{"formula": "Ca2CdO3", "sg": "P-3m1", "xc": "GGA-PBEsol", "unit-cell volume (6 atoms) [Å³]": 80.19}
{"formula": "TlTaSe2", "sg": "P-6m2", "xc": "r²SCAN+rVV10", "unit-cell volume [Å³]": 98.00, "number of atoms in the cell": 4}
{"formula": "tetragonal bismuth oxybromide", "sg": "P4/nmm", "xc": "PBE+D3(BJ)", "volume of the unit cell [Å³]": 125.7, "number of atoms in the cell": 6}
{"formula": "Li2 Pb1 Ra1 Se4", "sg": "I-42m", "xc": "r²SCAN", "unit cell volume [Å³]": 463.8, "number of atoms in the cell": 16, "volume per atom [Å³]": 28.99}